DFT results

Formula, Space group, System, Theory, Result
CsCl-type RhZn, -, spin-orbit: if heavy, DFT-r2SCAN, "electrical resistivity due to phonon scattering at 300 K in the direction of highest conductivity (r²SCAN plus any spin-orbit coupling correction) 4.70 uOhm cm; resistivity along the most resistive direction divided by that along the least resistive (r²SCAN, any spin-orbit correction included) 1.00; phonon contribution to the resistivity at 77 K from Ziman's formula with the r2SCAN functional and any spin-orbit coupling (SOC) correction 0.84 uOhm cm; (1/ρ)(dρ/dT) of the phonon-limited resistivity at 300 K in r2SCAN with any SOC correction 0.354 % per K; τ_Drude (300 K, r2SCAN, SOC-corrected where applicable) 19.6 fs; Drude plasma energy at the r2SCAN level, with any correction for the spin-orbit interaction 7.30 eV"
Rh2Si, Fm-3m, spin-orbit: if heavy, DFT-r2SCAN, "electrical resistivity due to phonon scattering at 300 K in the direction of highest conductivity (r²SCAN plus any spin-orbit coupling correction) 6.58 uOhm cm; resistivity along the most resistive direction divided by that along the least resistive (r²SCAN, any spin-orbit correction included) 1.00; phonon contribution to the resistivity at 77 K from Ziman's formula with the r2SCAN functional and any spin-orbit coupling (SOC) correction 1.03 uOhm cm; (1/ρ)(dρ/dT) of the phonon-limited resistivity at 300 K in r2SCAN with any SOC correction 0.367 % per K; τ_Drude (300 K, r2SCAN, SOC-corrected where applicable) 12.0 fs; Drude plasma energy at the r2SCAN level, with any correction for the spin-orbit interaction 7.88 eV"
La5Ni4Cu2In11, Cmmm, -, DFT-r2SCAN, electrical resistivity due to phonon scattering at 300 K in the direction of highest conductivity (r²SCAN plus any spin-orbit coupling correction) 62.12 uOhm cm
Ti2CN, P4/mmm, -, DFT-r2SCAN, electrical resistivity due to phonon scattering at 300 K in the direction of highest conductivity (r²SCAN plus any spin-orbit coupling correction) 13.68 uOhm cm
Zr2InC, R-3m, spin-orbit: if heavy, DFT-r2SCAN, "electrical resistivity due to phonon scattering at 300 K in the direction of highest conductivity (r²SCAN plus any spin-orbit coupling correction) 11.74 uOhm cm; resistivity along the most resistive direction divided by that along the least resistive (r²SCAN, any spin-orbit correction included) 3.96; phonon contribution to the resistivity at 77 K from Ziman's formula with the r2SCAN functional and any spin-orbit coupling (SOC) correction 2.11 uOhm cm; (1/ρ)(dρ/dT) of the phonon-limited resistivity at 300 K in r2SCAN with any SOC correction 0.397 % per K; τ_Drude (300 K, r2SCAN, SOC-corrected where applicable) 19.5 fs; plasma energy ħω_p (r2SCAN) 4.01 eV"
ScSe, P63/mmc, spin-orbit: if heavy, DFT-r2SCAN, "electrical resistivity due to phonon scattering at 300 K in the direction of highest conductivity (r²SCAN plus any spin-orbit coupling correction) 23.27 uOhm cm; resistivity along the most resistive direction divided by that along the least resistive (r²SCAN, any spin-orbit correction included) 1.94; phonon contribution to the resistivity at 77 K from Ziman's formula with the r2SCAN functional and any spin-orbit coupling (SOC) correction 4.77 uOhm cm; (1/ρ)(dρ/dT) of the phonon-limited resistivity at 300 K in r2SCAN with any SOC correction 0.369 % per K; τ_Drude (300 K, r2SCAN, SOC-corrected where applicable) 11.1 fs; Drude plasma energy at the r2SCAN level, with any correction for the spin-orbit interaction 3.59 eV"
Li2Pd2Si, Fddd, -, DFT-r2SCAN, electrical resistivity due to phonon scattering at 300 K in the direction of highest conductivity (r²SCAN plus any spin-orbit coupling correction) 13.79 uOhm cm